Computed values

Nd4O4Se3 (Amm2), at 300 K; r2SCAN; median speed (heat carriers along the best direction) 1.6 km/s; median lifetime (heat carriers along the best direction) 8.2 ps
monoclinic indium disilicate (110)/rhombohedral yttrium oxyfluoride (0001) stack; r²SCAN+rVV10; work of separation 0.995 J/m²; shortest distance across 2.12 Å; interface dipole 0.288 eV
Ba3AlSb2O9 (P-3m1); r2SCAN; mean Bader charge (Ba) 1.58 e; mean Bader charge (Al) 2.58 e; mean Bader charge (Sb) 2.71 e; mean Bader charge (O) -1.42 e
Ga3AlPAs3 (Pmm2), Cd substituting for Ga (next to 3 As and 1 P), 1 in 12; r2SCAN; theoretical widest gap near the Fermi level 1.344 eV; theoretical gap between filled and empty levels 0.000 eV
InGa4As2Sb3 (R3m); r2SCAN; lowest optical phonon at the zone centre (negative if imaginary) 34.26 cm⁻¹
Zn2SnTe4 (I-42m); HSE06; theoretical smallest direct gap 1.404 eV
MnGe2F6 (P2_1/c), at 300 K; r²SCAN+U; lattice thermal conductivity within one 100 nm grain (a) 0.95 W/(m K); lattice thermal conductivity within one 100 nm grain (b) 0.63 W/(m K); lattice thermal conductivity within one 100 nm grain (c) 1.3 W/(m K)
YCr2Al20 (Fd-3m); r2SCAN; vibrational free energy (50 K) 44 meV/atom; vibrational free energy (100 K) 42 meV/atom; vibrational free energy (200 K) 30 meV/atom; vibrational free energy (298 K) 9 meV/atom; vibrational free energy (600 K) -97 meV/atom; vibrational free energy (1000 K) -297 meV/atom
Sr3Pd7B2 (R-3m); r2SCAN; states at the Fermi level per eV per atom of its element (Sr 4d) 0.21; states at the Fermi level per eV per atom of its element (Pd 4d) 0.11; states at the Fermi level per eV per atom of its element (B 2p) 0.32
BaIrAs2 (Cmcm); r2SCAN; resistivity times mean free path along worst axis 32.3 ×10⁻¹⁶ Ω m²
As6O13 (P2_1/m); r²SCAN shifted to the HSE06 gap; refractive index at 589 nm (at 17° from a) 2.10; refractive index at 589 nm (at 16° from c) 2.16; refractive index at 589 nm (along b) 2.16
La2Mg6Ag (C2/m); r2SCAN; elastic constant (C11) 78.9 GPa; elastic constant (C12) 17.3 GPa; elastic constant (C13) 21.5 GPa; elastic constant (C22) 78.9 GPa; elastic constant (C23) 29.0 GPa; elastic constant (C33) 72.4 GPa
Ni7ZnSb2As2 (I4/mmm); r2SCAN; mean Bader basin volume (Ni) 12.3 Å³; mean Bader basin volume (Zn) 10.8 Å³; mean Bader basin volume (Sb) 22.2 Å³; mean Bader basin volume (As) 20.2 Å³
orthorhombic neodymium chromite, at 300 K; r²SCAN+U; frequency below which heat is carried in 100 nm grains (50%) 76 cm-1; frequency below which heat is carried in 100 nm grains (90%) 300 cm-1
Ca2GeS4 (Pnma), at 600 K; r²SCAN+rVV10; cubic forces at classical thermal displacements percent of harmonic 26; four phonon percent of heat carrying phonons scattering 15; tunnelling percent of conductivity 20
NiRhPd2 (P4/mmm); r2SCAN; volume 13.7 Å³/atom
CdSnSe (Cmme); r2SCAN; reflectance at 589 nm 58.34 %; refractive index at 589 nm 4.290; extinction coefficient at 589 nm 3.633; refractive index at 193 nm 0.665; extinction coefficient at 193 nm 1.647
PdCu3Ga8 (Pm-3m); r2SCAN; volume 16.2 Å³/atom
trigonal silica(01-11)/tetragonal Ca4Bi2O(001) stack; r²SCAN+rVV10; shortest distance across 2.12 Å
ordered Zr1.5Ti0.5Bi (Immm); r2SCAN (remark: metallic, and in good metals electrons carry most of the heat); bulk over shear modulus 3.71; longitudinal sound speed 3.96 km/s; transverse sound speed 1.76 km/s; mean sound speed 1.99 km/s; Debye temperature 209 K; minimum lattice thermal conductivity 0.52 W/(m K)
amorphous B0.37Si0.32Y0.31O0.664N0.664; r²SCAN+rVV10 (remark: a learned potential made the glass); harmonic heat capacity (100 K) 0.211 J/(g K); harmonic heat capacity (150 K) 0.329 J/(g K); harmonic heat capacity (200 K) 0.428 J/(g K); harmonic heat capacity (250 K) 0.511 J/(g K); harmonic heat capacity (300 K) 0.580 J/(g K); harmonic heat capacity (400 K) 0.684 J/(g K)
Mg13Al14 (Im-3m); r2SCAN; plasma frequency 7.00 eV; rms Fermi velocity 9.37 ×10⁵ m/s; resistivity times mean free path 10.0 ×10⁻¹⁶ Ω m²
Sb4GaP4As (Imm2); r2SCAN; density of states within about 0.2 eV of the Fermi level 0.309 states/eV per atom
Pt2Al (Pmma), -3% biaxial strain in the (100) plane, other dimensions held; MEAM (force field); energy relative to the unstrained cell 53.22 meV/atom; mean in-plane stress, positive in tension -21.48 GPa